Computed values

Task: estimate the HSE06 hybrid DFT result for Mg on In's site next to Zn on In's site in bixbyite In2O3 [Ia-3] (remark: the host may rearrange around Mg_In–Zn_In(+1); the host may rearrange around Mg_In(+1); the host may rearrange around Zn_In(+1)).
Answer: pairing energy (Fermi level at the host's own trapped hole's level, positive means attraction) 1.26 eV